First-principles data

Calculations on a film of B₂Sr₂O₅ on 4H-SiC with r²SCAN (remark: a learned potential made the glass) yield an insulator mass density ρ of 3.361 g/cm3 and a relative permittivity of the insulating film at optical frequencies of 2.553.
With r²SCAN, we obtain for amorphous B0.6Be0.4O1.3 on 4H-SiC (remark: a learned potential made the glass) an insulator mass density ρ of 1.856 g/cm3 and a relative permittivity of the insulating film at optical frequencies of 2.184.
With r²SCAN, we obtain for amorphous Lu0.7Hf0.3O1.2N0.3 on GaN (remark: a learned potential made the glass) an insulator mass density ρ of 9.498 g/cm3 and a relative permittivity of the insulating film at optical frequencies of 4.318.
With r²SCAN, we obtain for amorphous Ta0.7Ho0.3O2.2 on Ge (remark: a learned potential made the glass; this method failed its lab check) an insulator mass density ρ of 7.581 g/cm3 and a relative permittivity of the insulating film at optical frequencies of 3.875.